{"formula": "intermetallic VPt8(3 0 1) slab", "sg": "No. 139", "case": "slab: large", "xc": "r²SCAN", "r²SCAN adsorption energy of S [eV]": -1.97}